At the GFN1-xTB (tight binding) level, body-centered cubic Ti shows a unit cell volume (2 atoms) of 35.53 Å³ and a volume per atom of 17.76 Å³.

According to r²SCAN, Cs₃IrH₆ (Fm-3m) has a unit cell volume of 752.7 Å³ and a number of atoms in the cell of 40.

According to r²SCAN, AgZn3 (P63/mmc) has a unit cell volume (8 atoms) of 118.2 Å³.

According to r²SCAN+rVV10, C₁₀H₅ClF₂N₂OS (P-1) has a unit cell volume (44 atoms) of 503.8 Å³.

According to PET-MAD-S 1.6 (machine-learned potential), SrMgPd2Zn (I-4m2) has a unit cell volume of 207.3 Å³ and a number of formula units Z of 2.

At the r²SCAN level, Cd₂Hg₂SSeTe₂ (Cmm2) shows a unit cell volume (16 atoms) of 499.8 Å³.

According to r²SCAN+rVV10, WMoS₄ (P-6m2) has a unit cell volume of 108.6 Å³ and a number of atoms in the cell of 6.

At the PBEsol level, wurtzite ZnTe shows a unit cell volume (4 atoms) of 111.8 Å³ and a volume per atom of 27.95 Å³.

At the MACE-MPA-0 (machine-learned potential) level, V₂MoRu₃ (P4/mmm) shows a unit cell volume of 83.78 Å³, a number of formula units Z of 1 and a volume per atom of 13.96 Å³.

At the r²SCAN0 level, Ba₂₃Sr₈PdO₃₂ (P4/mmm) shows a unit cell volume of 1265 Å³, a number of formula units Z of 1 and a volume per atom of 19.76 Å³.

At the r²SCAN level, Co7Si16Bi (Fm-3m) shows a unit cell volume of 1307 Å³ and a number of atoms in the cell of 96.

According to PBEsol, NbRu (Cmmm) has a unit cell volume (Z = 2) of 61.82 Å³.

At the r²SCAN level, Li₄FeN₂ (P-1) shows a unit cell volume (Z = 2) of 151.1 Å³.

At the PBE level, BTaC2 (P63mc) shows a unit cell volume (8 atoms) of 84.26 Å³.

At the r²SCAN level, SrZrWO₆ (P-31c) shows a unit cell volume (Z = 2) of 263.2 Å³.

At the PET-OMat-S (machine-learned potential) level, NbTe₄ (P4/mcc) shows a unit cell volume of 299.7 Å³ and a number of atoms in the cell of 10.

At the PET-OMAD-S (machine-learned potential) level, BaMgGa₄ (P6/mmm) shows a unit cell volume of 133.4 Å³ and a number of formula units Z of 1.

According to PET-OMAD-S (machine-learned potential), ZnSe (Pmmn) has a unit cell volume of 293.3 Å³ and a number of atoms in the cell of 12.

According to PBE, Sc₂CrPdSi₃ (Pnma) has a unit cell volume of 457.5 Å³ and a number of atoms in the cell of 28.

According to r²SCAN, Zr₃NiO (Cmcm) has a unit cell volume (Z = 4) of 320.8 Å³.

At the WC level, Ti₈CO (Fm-3m) shows a unit cell volume (Z = 4) of 572.8 Å³.

According to r²SCAN+rVV10, IrO₃F (P-1) has a unit cell volume (30 atoms) of 372.6 Å³.

At the r²SCAN level, Pb (Fm-3m) shows a unit cell volume of 123.7 Å³, a number of atoms in the cell of 4 and a volume per atom of 30.94 Å³.

At the optB88-vdW level, D019 WIr₃ shows a unit cell volume (Z = 2) of 117.8 Å³.

At the r²SCAN level, half-Heusler YPdBi shows a unit cell volume of 298.9 Å³, a number of atoms in the cell of 12 and a volume per atom of 24.91 Å³.

According to PBEsol, Pb₃Cd₃SSe₅ (P3m1) has a unit cell volume of 385.6 Å³ and a number of atoms in the cell of 12.

At the r²SCAN level, Pa₈HfS₁₇ (C2/m) shows a unit cell volume of 1188 Å³ and a number of atoms in the cell of 52.

At the EAM (force field) level, CoPtNi2 (P2/m) shows a unit cell volume of 46.48 Å³, a number of atoms in the cell of 4 and a volume per atom of 11.62 Å³.

At the PBEsol level, Au3In2GaO6 (C2/m) shows a unit cell volume of 327.8 Å³ and a number of formula units Z of 2.

According to r²SCAN+D3(BJ), LiScI₄ (C2/m) has a unit cell volume of 410.2 Å³ and a number of formula units Z of 2.

According to PET-OMAD-S (machine-learned potential), Cu₂STe (R3m) has a unit cell volume (hexagonal axes) of 241.8 Å³ and a number of formula units Z of 3.

According to r²SCAN, Sc₆NbIn₅ (Cmmm) has a unit cell volume of 527.0 Å³ and a number of atoms in the cell of 24.